First-principles data

r2SCAN meta-GGA run on triclinic strontium gold tin fluoride (SrAuSnF7) (P-1, no. 2) finished: total magnetic moment = 0.00 μB/formula unit
r2SCAN+U run on Sr18Ni13O42 (P1) finished: total magnetic moment = 4.00 μB/formula unit
r2SCAN meta-GGA run on rhombohedral Ag6 F12 P1 (R-3, no. 148) (remark: the magnetic order is undecided) finished: total magnetic moment = 1.00 μB per formula unit
HSE06 hybrid DFT run on trigonal chromium gallium fluoride (CrGaF6) (P-3, no. 147) (remark: another spin order may be lower) finished: magnetic moment = 3.00 μB/formula unit
r2SCAN+U run on hexagonal Fe3 Li2 O8 Sb1 (P63mc, no. 186) finished: magnetic moment = 0.00 μB per formula unit
r2SCAN meta-GGA run on tetragonal SrHgIn3 intermetallic (I4mm, no. 107) finished: net magnetic moment = 0.00 μB/formula unit
r2SCAN meta-GGA run on monoclinic Mg3AuGa3 intermetallic (C2/m, no. 12) finished: total spin moment per formula unit = 0.00 μB
HSE06+D3 run on rhombohedral calcium lead chloride (CaPb3Cl8) (R-3m, no. 166) finished: magnetic moment = 0.00 μB/formula unit